* MgF2 (space group Pbcn): r²SCAN isochoric heat capacity (50 K) 4.8 J/(mol K), isochoric heat capacity (100 K) 21.3 J/(mol K), isochoric heat capacity (200 K) 48.0 J/(mol K), isochoric heat capacity (298 K) 60.0 J/(mol K), isochoric heat capacity (600 K) 70.5 J/(mol K), isochoric heat capacity (1000 K) 73.2 J/(mol K) [observed: MgF2 (P42/mnm): heat capacity 61.6 J/(mol K) (298 K)]
* rhombohedral MnIn₄SnS₈ (space group R3m): r²SCAN isochoric heat capacity (50 K) 99 J/(mol K), isochoric heat capacity (100 K) 210 J/(mol K), isochoric heat capacity (200 K) 300 J/(mol K), isochoric heat capacity (298 K) 325 J/(mol K), isochoric heat capacity (600 K) 343 J/(mol K), isochoric heat capacity (1000 K) 347 J/(mol K)
* tetragonal Sr₃Fe₂O₅Br₂ (space group I4/mmm): r²SCAN+U+rVV10 isochoric heat capacity (50 K) 67 J/(mol K), isochoric heat capacity (100 K) 145 J/(mol K), isochoric heat capacity (200 K) 224 J/(mol K), isochoric heat capacity (298 K) 258 J/(mol K), isochoric heat capacity (600 K) 287 J/(mol K), isochoric heat capacity (1000 K) 295 J/(mol K)
* SrAuIn (space group Pnma): r²SCAN isochoric heat capacity (50 K) 44.4 J/(mol K), isochoric heat capacity (100 K) 64.5 J/(mol K), isochoric heat capacity (200 K) 72.0 J/(mol K), isochoric heat capacity (298 K) 73.5 J/(mol K), isochoric heat capacity (600 K) 74.4 J/(mol K), isochoric heat capacity (1000 K) 74.7 J/(mol K)